{"formula": "C7H11N3O2S", "sg": "P-1", "xc": "r²SCAN+rVV10", "B/G ratio": 2.20, "longitudinal acoustic velocity [km/s]": 4.09, "shear sound velocity [km/s]": 2.18, "average sound velocity [km/s]": 2.43, "Debye temperature θ_D [K]": 350, "amorphous limit of the lattice thermal conductivity [W/(m·K)]": 1.1}